Calculated properties

| compound | space group | theory | remark | ΔE relative to Pmm2 [meV per atom] |
|---|---|---|---|---|
| PdAu3 | I4/mmm | DFT (LDA) | doubtful: it includes the strain energy of another functional's geometry | -37.27 |